Computed values

Task: estimate the r2SCAN result for WCr22C6 in Fm-3m.
Answer: volume of the unit cell (Z = 4) 1233 Å³

Q: What does PET-MAD-S 1.6 (machine-learned potential) give for In2B3N5 in C2?
A: The volume of the conventional unit cell is 185.3 Å³, the number of atoms in the cell is 20 and the volume per atom is 9.267 Å³.